DFT results

At the r2SCAN with spin–orbit coupling level, Co3Ni in Cmmm shows a magnetic anisotropy constant of 0.27 MJ/m³, a magnetic anisotropy energy of 0.018 meV per magnetic atom, a magnetic anisotropy field of 0.40 T, a magnetic hardness parameter of 0.34, a bound on the energy product of 411 kJ/m³ and a spin magnetisation of 1.70 T.
At the r2SCAN+rVV10 level, monoclinic C<sub>12</sub>H<sub>11</sub>ClN<sub>2</sub>O<sub>8</sub> in C2/c shows a nearest neighbours (H–N) of 1.05 Å, a nearest neighbours (C–H) of 1.08 Å, a nearest neighbours (H–O) of 1.21 Å, a nearest neighbours (C–O) of 1.24 Å, a nearest neighbours (C–C) of 1.38 Å and a nearest neighbours (O–Cl) of 1.45 Å.
At the HSE06 with r2SCAN's spin-orbit shift level, 1L-PtSSe/1L-MoSTe shows a theoretical lower sheet's gap of 1.490 eV and a theoretical upper sheet's gap of 2.111 eV.
According to DFT-r2SCAN, tetragonal NdRhSi<sub>3</sub> in I4mm has an interband ε2 (0.5 eV) of 36, an interband ε2 (0.75 eV) of 37, an interband ε2 (1 eV) of 30, an interband ε2 (1.25 eV) of 28, an interband ε2 (1.5 eV) of 31 and an interband ε2 (2 eV) of 24.